Simulation summary

Hf3CoPd2Ge3 in Amm2 / SevenNet-0 (machine-learned potential) / conventional cell volume: 297.6 Å³ / number of atoms in the cell: 18
Cu3Mg2SbO6 in R-3c / HSE06 / conventional cell volume (hexagonal axes): 859.7 Å³ / number of atoms in the cell: 72
Hf$_2$GeSi$_3$ in C222$_1$ / r²SCAN / conventional cell volume: 393.4 Å³ / number of formula units Z: 4
Th2Ge in I4/mcm / r²SCAN / conventional cell volume: 335.8 Å³ / number of formula units Z: 4
Cs2GeCl3I3 in R3m / PBE / conventional cell volume (hexagonal axes): 1117 Å³ / number of atoms in the cell: 27
YbTe in Fm-3m / PBE+D3 / conventional cell volume (Z = 4): 236.1 Å³
LaCuSi in P6$_3$/mmc / r²SCAN+rVV10 / conventional cell volume (6 atoms): 127.7 Å³
Hf$_2$C in R$\bar{3}$m / r²SCAN+D3(BJ)+SOC / conventional cell volume (hexagonal axes, 9 atoms): 144.8 Å³ / volume per atom: 16.09 Å³
BAlSb$_2$ in R3m / MACE-MPA-0 (machine-learned potential) / conventional cell volume (hexagonal axes, Z = 3): 286.5 Å³
YB$_6$ in Pm$\bar{3}$m / vdW-DF-cx / conventional cell volume: 68.53 Å³ / number of atoms in the cell: 7
cubic perovskite BaTiO$_3$ / r²SCAN / conventional cell volume: 63.88 Å³ / number of atoms in the cell: 5 / volume per atom: 12.78 Å³
CuPt-ordered InAlP$_2$ / PBE / conventional cell volume (hexagonal axes): 282.0 Å³ / number of formula units Z: 3 / volume per atom: 23.50 Å³
EuB$_2$O$_2$S$_2$ in C2/c / r²SCAN / conventional cell volume (Z = 4): 478.8 Å³
NbCrP3 in P4/nmm / r²SCAN+rVV10 / conventional cell volume: 147.4 Å³ / number of atoms in the cell: 10 / volume per atom: 14.74 Å³
Ir$_4$Pt in I4/m / r²SCAN / conventional cell volume: 144.1 Å³ / number of formula units Z: 2
NaN$_3$ in P6$_3$/mmc / rev-vdW-DF2 / conventional cell volume (Z = 2): 150.0 Å³